{"formula": "BaPt2As", "sg": "I-42d, No. 122", "xc": "PBEsol", "incompressibility [GPa]": 75}
{"formula": "Li2BiSbSe4", "sg": "P2/m, No. 10", "xc": "r2SCAN", "enthalpy of formation [eV per atom]": -0.76}
{"formula": "Hf5Co4", "sg": "C2/m, No. 12", "xc": "r2SCAN", "Hf 5d PDOS at EF (states/eV/Hf atom)": 0.68, "Co 3d PDOS at EF (states/eV/Co atom)": 0.64}
{"formula": "GeTa2O6", "sg": "C2/c, No. 15", "xc": "r2SCAN+rVV10", "enthalpy of formation [eV per atom]": -2.71}
{"formula": "CoNi", "sg": "Pm-3m, No. 221", "xc": "MS1", "calculated E_gap [eV]": 0.00}
{"formula": "B2PAs", "sg": "P-4m2, No. 115", "case": "under 16 GPa pressure", "xc": "r2SCAN", "relative change in volume ΔV/V0 [%]": -8.296}
{"formula": "Ra3VO5", "sg": "I4/mcm, No. 140", "xc": "r2SCAN+U", "enthalpy of formation [eV per atom]": -2.81}
{"formula": "Cu2HgGeSSe3(010) slab", "sg": "Cm, No. 8", "case": "slab thickness = 12.1 Å", "xc": "HSE06", "surface ionisation energy [eV]": 6.02}
{"formula": "Ga2Si2O7", "sg": "P2_1/c, No. 14", "case": "at a temperature of 300 K", "xc": "r2SCAN", "frequency below which phonons contribute 50% of κL in 100 nm grains [cm⁻¹]": 93, "frequency below which phonons contribute 90% of κL in 100 nm grains [cm⁻¹]": 238}
{"formula": "Ca2ScAg3", "sg": "P4/mmm, No. 123", "xc": "r2SCAN", "free-carrier plasma frequency [eV]": 4.79, "square root of the mean-square Fermi velocity [×10⁵ m/s]": 5.45, "figure of merit ρ0λ [×10⁻¹⁶ Ω m²]": 12.5, "lowest Drude plasma frequency [eV]": 3.87, "largest principal value of ωp [eV]": 5.19, "resistivity × MFP along the best axis [×10⁻¹⁶ Ω m²]": 11.2}
{"formula": "Hf2FeCu", "sg": "P4/mmm, No. 123", "xc": "r2SCAN", "unit cell dimension a [Å]": 3.120, "c [Å]": 6.563, "density [g/cm3]": 12.38, "average nearest-neighbor distance [Å]": 2.731}
{"formula": "NaVOF4·H2O", "sg": "Pna2_1, No. 33", "xc": "r2SCAN", "linear pressure coefficient of Eg [meV/GPa]": -46.5, "calculated dE_g/d ln V [eV]": 0.92, "calculated hydrostatic deformation potential of the lowest direct gap (dE/d ln V) [eV]": 0.99, "bulk modulus of elasticity [GPa]": 19.7}
{"formula": "CaCoN(001) slab", "sg": "P4_2/mmc, No. 131", "case": "top layer half a layer of Ca, then CoN", "xc": "r2SCAN", "remark": "The ionisation energy lies outside the usual range, so it may be wrong", "Δz of surface Ca (positive away from the slab center) [Å]": -0.27}
{"formula": "non-crystalline Fe-B-W (20 at.% B and 8 at.% W, balance Fe)", "xc": "r2SCAN", "remark": "a learned potential made the glass", "vibrational specific heat (harmonic, T = 100 K) [kJ/(kg K)]": 0.196, "vibrational specific heat (harmonic, T = 150 K) [kJ/(kg K)]": 0.276, "vibrational specific heat (harmonic, T = 200 K) [kJ/(kg K)]": 0.325, "vibrational specific heat (harmonic, T = 250 K) [kJ/(kg K)]": 0.356, "vibrational specific heat (harmonic, T = 300 K) [kJ/(kg K)]": 0.376, "vibrational specific heat (harmonic, T = 400 K) [kJ/(kg K)]": 0.400}
{"formula": "wurtzite AlN", "sg": "P63mc", "case": "Sc on Al's site next to a vacancy of N", "xc": "PBE0", "pairing energy (energy released on pairing) for Sc_Al× + Vac_N••• -> (Sc_Al–Vac_N)••• [eV]": 0.24, "pairing energy (energy released on pairing) for Sc_Al× + Vac_N•• -> (Sc_Al–Vac_N)•• [eV]": 0.50, "pairing energy (energy released on pairing) for Sc_Al× + Vac_N• -> (Sc_Al–Vac_N)• [eV]": 0.42, "pairing energy (energy released on pairing) for Sc_Al× + Vac_N× -> (Sc_Al–Vac_N)× [eV]": 1.04, "pairing energy (energy released on pairing) for Sc_Al× + Vac_N′ -> (Sc_Al–Vac_N)′ [eV]": 1.59, "pairing energy (energy released on pairing) for Sc_Al× + Vac_N′′ -> (Sc_Al–Vac_N)′′ [eV]": 1.85}
{"formula": "PdAg4Au4", "sg": "I4/mmm", "xc": "r2SCAN", "cell volume per atom [Å3/atom]": 17.1}